| Formula | Space group | Method | Density of electronic states at ε_F [per eV per atom] |
|---|---|---|---|
| BaPdGe3 | I4mm | r2SCAN | 0.35 |
| La6Ir3Pt | P2_1/m | r2SCAN | 0.63 |
| Y4Mg3Ru | P4/mmm | r2SCAN | 0.72 |
| HfNbGa2 | Amm2 | r2SCAN | 0.49 |
| Sr5SnGe2 | I4/mcm | r2SCAN | 0.11 |
| ordered MnCoPdGa0.5Al0.5 | P-4m2 | r2SCAN | 0.26 |
| Zr2AlAs | Amm2 | r2SCAN | 0.27 |
| Ni14RhGe | Amm2 | r2SCAN | 1.09 |